OsReCl6 (P-31m) | r2SCAN meta-GGA | largest local moment 1.48 μ_B | volume magnetization μ_0M 0.03 T | magnitude of the spin polarization at the Fermi level 73 %